Calculated properties

- CuAuIn2 (P4/mmm), at 10 GPa: r2SCAN density of states within about 0.2 eV of the Fermi level 0.264 states/eV per atom
- Li4Ni3V3Sb2O16 (Cm): r2SCAN+U volume 10.2 Å³ per atom
- Ge₆Mn₆Sc (Immm): r2SCAN mean Bader charge (Sc) 1.54 e, mean Bader charge (Mn) 0.25 e, mean Bader charge (Ge) -0.51 e
- Ba3Ga3TaSi2O14 (P321), at 300 K: r2SCAN lattice thermal conductivity within one 100 nm grain (a) 1.7 W/(m K), lattice thermal conductivity within one 100 nm grain (b) 1.7 W/(m K), lattice thermal conductivity within one 100 nm grain (c) 2.7 W/(m K)
- CsRbCdCa2O4 (Cm): DD-RSH-CAM computed band gap 4.23 eV
- ZrIr3B2 (P6/mmm): r2SCAN mean Bader basin volume (Zr) 13.8 Å³, mean Bader basin volume (Ir) 16.9 Å³, mean Bader basin volume (B) 6.5 Å³
- Dy₂O₁₄S₂Te₂Zn (P1̄): r2SCAN bulk modulus 53 GPa
- PdTmZn (Pnma): r2SCAN nearest neighbours (Pd–Zn) 2.65 Å, nearest neighbours (Tm–Pd) 2.84 Å
- InIr₂Zr (P4/mmm): MACE-MPA-0 (machine-learned potential) lowest optical phonon at the zone centre (negative if imaginary) 75.64 cm⁻¹
- Ba₂BiO₆Tc (I4/m): HSE06 computed least direct gap 1.20 eV
- InMgS₄Y (Imma): HSE06 + SOC undoped carriers of each sign (900 K) 1.3e+15 per cm³
- RhS₁₄Ti₃V₄ (P3): r2SCAN bulk modulus 60 GPa
- GaHfPdPt (F4̄3m): r2SCAN plasma frequency 5.05 eV, rms Fermi velocity 5.79 ×10⁵ m/s, resistivity times mean free path 11.7 ×10⁻¹⁶ Ω m²
- C₃₂H₂₈N₄NiO₈ (P1̄): r2SCAN+rVV10 electron mass within layers 2.5 m_e, electron density of states mass 4.3 m_e, effective density of conduction states at 300 K 2.2e+20 per cm³, distance to the next conduction band of its spin 0.45 eV, distance to the conduction bottom of the other spin 0.00 eV, hole density of states mass 11 m_e
- C₂CaMnO₆ (R3̄), (0001) surface, top layer half a plane of Ca, then CO₃, from the bulk band edges: HSE06 surface electron affinity 0.25 eV
- BaCaSn₃ (Cmce): r2SCAN states at the Fermi level per eV per atom of its element (Ba 5d) 0.13, states at the Fermi level per eV per atom of its element (Ca 3d) 0.11, states at the Fermi level per eV per atom of its element (Sn 5s) 0.007, states at the Fermi level per eV per atom of its element (Sn 5p) 0.11